Computed values

Calculations on CrTa2F12 [P-1] with r²SCAN+U+rVV10 yield an isochoric heat capacity C_V at T = 50 K of 82 J/(mol K), an isochoric heat capacity C_V at T = 100 K of 168 J/(mol K), an isochoric heat capacity C_V at T = 200 K of 260 J/(mol K), an isochoric heat capacity C_V at T = 298 K of 304 J/(mol K), an isochoric heat capacity C_V at T = 600 K of 352 J/(mol K) and an isochoric heat capacity C_V at T = 1000 K of 366 J/(mol K). With r²SCAN, we obtain for GeSi [P-3m1] an isochoric heat capacity C_V at T = 50 K of 8.4 J/(mol K), an isochoric heat capacity C_V at T = 100 K of 21.0 J/(mol K), an isochoric heat capacity C_V at T = 200 K of 36.6 J/(mol K), an isochoric heat capacity C_V at T = 298 K of 42.8 J/(mol K), an isochoric heat capacity C_V at T = 600 K of 48.0 J/(mol K) and an isochoric heat capacity C_V at T = 1000 K of 49.2 J/(mol K). With r²SCAN+rVV10, we obtain for beta-technetium trichloride (TcCl3) an isochoric heat capacity C_V at T = 50 K of 19.2 J/(mol K), an isochoric heat capacity C_V at T = 100 K of 49.6 J/(mol K), an isochoric heat capacity C_V at T = 200 K of 80.0 J/(mol K), an isochoric heat capacity C_V at T = 298 K of 90.0 J/(mol K), an isochoric heat capacity C_V at T = 600 K of 97.2 J/(mol K) and an isochoric heat capacity C_V at T = 1000 K of 98.8 J/(mol K). Calculations on Ba3NiON2 [P4/mmm] with r²SCAN yield an isochoric heat capacity C_V at T = 50 K of 58.8 J/(mol K), an isochoric heat capacity C_V at T = 100 K of 107.8 J/(mol K), an isochoric heat capacity C_V at T = 200 K of 142.8 J/(mol K), an isochoric heat capacity C_V at T = 298 K of 156.1 J/(mol K), an isochoric heat capacity C_V at T = 600 K of 168.7 J/(mol K) and an isochoric heat capacity C_V at T = 1000 K of 172.2 J/(mol K). Calculations on Ba3MgIrO6 [R-3c] with r²SCAN yield an isochoric heat capacity C_V at T = 50 K of 53 J/(mol K), an isochoric heat capacity C_V at T = 100 K of 118 J/(mol K), an isochoric heat capacity C_V at T = 200 K of 196 J/(mol K), an isochoric heat capacity C_V at T = 298 K of 231 J/(mol K), an isochoric heat capacity C_V at T = 600 K of 262 J/(mol K) and an isochoric heat capacity C_V at T = 1000 K of 270 J/(mol K). With r²SCAN, we obtain for brannerite-type MgV2O6 [C2/m] an isochoric heat capacity C_V at T = 50 K of 18.0 J/(mol K), an isochoric heat capacity C_V at T = 100 K of 61.2 J/(mol K), an isochoric heat capacity C_V at T = 200 K of 126.0 J/(mol K), an isochoric heat capacity C_V at T = 298 K of 160.2 J/(mol K), an isochoric heat capacity C_V at T = 600 K of 202.5 J/(mol K) and an isochoric heat capacity C_V at T = 1000 K of 216.0 J/(mol K). When MgV2O6 (C2/m) is measured, the heat capacity is 165.5 J/(mol K) (295.95 K). With r²SCAN, we obtain for ZnSiF6 [R-3] an isochoric heat capacity C_V at T = 50 K of 23.2 J/(mol K), an isochoric heat capacity C_V at T = 100 K of 62.4 J/(mol K), an isochoric heat capacity C_V at T = 200 K of 119.2 J/(mol K), an isochoric heat capacity C_V at T = 298 K of 150.4 J/(mol K), an isochoric heat capacity C_V at T = 600 K of 184.0 J/(mol K) and an isochoric heat capacity C_V at T = 1000 K of 193.6 J/(mol K). Calculations on Ag2Al2Se3S [C2] with r²SCAN yield an isochoric heat capacity C_V at T = 50 K of 71.2 J/(mol K), an isochoric heat capacity C_V at T = 100 K of 120.8 J/(mol K), an isochoric heat capacity C_V at T = 200 K of 166.4 J/(mol K), an isochoric heat capacity C_V at T = 298 K of 182.4 J/(mol K), an isochoric heat capacity C_V at T = 600 K of 195.2 J/(mol K) and an isochoric heat capacity C_V at T = 1000 K of 197.6 J/(mol K). Calculations on full-Heusler Fe2NbAl with r²SCAN yield an isochoric heat capacity C_V at T = 50 K of 6.8 J/(mol K), an isochoric heat capacity C_V at T = 100 K of 36.8 J/(mol K), an isochoric heat capacity C_V at T = 200 K of 74.0 J/(mol K), an isochoric heat capacity C_V at T = 298 K of 86.8 J/(mol K), an isochoric heat capacity C_V at T = 600 K of 96.4 J/(mol K) and an isochoric heat capacity C_V at T = 1000 K of 98.4 J/(mol K). Calculations on CaF2 [Fm-3m] with r²SCAN yield an isochoric heat capacity C_V at T = 50 K of 6.9 J/(mol K), an isochoric heat capacity C_V at T = 100 K of 28.8 J/(mol K), an isochoric heat capacity C_V at T = 200 K of 55.8 J/(mol K), an isochoric heat capacity C_V at T = 298 K of 65.1 J/(mol K), an isochoric heat capacity C_V at T = 600 K of 72.3 J/(mol K) and an isochoric heat capacity C_V at T = 1000 K of 73.8 J/(mol K). In experiments on it, the heat capacity is 67.03 J/(mol K) (fluorite, 298 K). With r²SCAN+rVV10, we obtain for chalcopyrite copper indium telluride (CuInTe2) an isochoric heat capacity C_V at T = 50 K of 45.6 J/(mol K), an isochoric heat capacity C_V at T = 100 K of 77.2 J/(mol K), an isochoric heat capacity C_V at T = 200 K of 93.2 J/(mol K), an isochoric heat capacity C_V at T = 298 K of 96.8 J/(mol K), an isochoric heat capacity C_V at T = 600 K of 98.8 J/(mol K) and an isochoric heat capacity C_V at T = 1000 K of 99.6 J/(mol K). With r²SCAN+rVV10, we obtain for BaTeSe [Cc] an isochoric heat capacity C_V at T = 50 K of 44.4 J/(mol K), an isochoric heat capacity C_V at T = 100 K of 63.6 J/(mol K), an isochoric heat capacity C_V at T = 200 K of 71.7 J/(mol K), an isochoric heat capacity C_V at T = 298 K of 73.2 J/(mol K), an isochoric heat capacity C_V at T = 600 K of 74.4 J/(mol K) and an isochoric heat capacity C_V at T = 1000 K of 74.7 J/(mol K).